rhombohedral Pb2CdSn2Te5 in R-3m, #166 (temperature: 600) was studied in self-consistent phonons (a learned potential corrected by r²SCAN+rVV10, on DFT's structure as the potential relaxed it when warm), where its minimum static SCPH frequency in the supercell at 600 K with a machine-learned potential corrected to r2SCAN equals 13 cm-1, its SCPH static frequency of the lowest cell-doubling phonon at 600 K with an r2SCAN-corrected MLIP equals 13 cm-1, its static frequency of the lowest Γ-point optical phonon at 600 K from SCPH with an r2SCAN-corrected potential equals 31 cm-1, its σ^A (600 K, SCPH, r²SCAN+rVV10-corrected ML potential) equals 0.49, its vibrational free energy at 600 K from SCPH with an r2SCAN-corrected potential equals -274.9 meV per atom and its SCPH phonon entropy Sph(600 K) from an ML potential with an r²SCAN correction equals 692 J/(mol K).